| Compound | Symmetry | Method | Result |
|---|---|---|---|
| LaMgNiAl intermetallic | #36 | r2SCAN | distance to the convex hull 27 meV atom⁻¹; atomisation energy per atom 3.87 eV per atom; density of states at the Fermi level 0.36 per eV per atom; Sommerfeld parameter γ from the bare DOS at EF 3.40 mJ/(mol K²); mass per unit volume 5.07 g cm⁻³ |
| Sc2TiTaN4 (scandium titanium tantalum nitride) | #10 | r2SCAN | distance to the convex hull 60 meV atom⁻¹; atomisation energy per atom 6.89 eV per atom; density of states at the Fermi level 0.34 per eV per atom; Sommerfeld parameter γ from the bare DOS at EF 6.48 mJ/(mol K²); mass per unit volume 7.35 g cm⁻³; ΔHf (incl. SOC) -1.905 eV per atom |
| La5Te6 | C2/m | r2SCAN+rVV10 | distance to the convex hull 13 meV atom⁻¹; atomisation energy per atom 5.14 eV per atom; density of states at the Fermi level 0.53 per eV per atom; Sommerfeld parameter γ from the bare DOS at EF 13.9 mJ/(mol K²); mass per unit volume 6.09 g cm⁻³; ΔHf (incl. SOC) -1.842 eV per atom |
| Tl3RhPa2Se6 | C2/m | r2SCAN+rVV10 | distance to the convex hull 24 meV atom⁻¹; atomisation energy per atom 4.61 eV per atom; density of states at the Fermi level 0.38 per eV per atom; Sommerfeld parameter γ from the bare DOS at EF 10.6 mJ/(mol K²); mass per unit volume 9.02 g cm⁻³; ΔHf (incl. SOC) -1.022 eV per atom |
| BaCo2AsP | #107 | r2SCAN | distance to the convex hull 49 meV atom⁻¹; atomisation energy per atom 4.29 eV per atom; density of states at the Fermi level 0.50 per eV per atom; Sommerfeld parameter γ from the bare DOS at EF 5.90 mJ/(mol K²); mass per unit volume 6.40 g cm⁻³ |
| Sr2PtSbN | P4/mmm | r2SCAN+rVV10 | distance to the convex hull 92 meV atom⁻¹; atomisation energy per atom 4.43 eV per atom; density of states at the Fermi level 0.26 per eV per atom; Sommerfeld parameter γ from the bare DOS at EF 3.10 mJ/(mol K²); mass per unit volume 6.94 g cm⁻³; ΔHf (incl. SOC) -0.908 eV per atom |
| SrRh2P4 (strontium rhodium phosphide) | #139 | r2SCAN | distance to the convex hull 67 meV atom⁻¹; atomisation energy per atom 4.61 eV per atom; density of states at the Fermi level 0.36 per eV per atom; Sommerfeld parameter γ from the bare DOS at EF 6.02 mJ/(mol K²); mass per unit volume 5.39 g cm⁻³ |
| La12Fe2In3 intermetallic | #139 | r2SCAN | distance to the convex hull 67 meV atom⁻¹; atomisation energy per atom 3.96 eV per atom; density of states at the Fermi level 0.90 per eV per atom; Sommerfeld parameter γ from the bare DOS at EF 36.0 mJ/(mol K²); mass per unit volume 6.42 g cm⁻³ |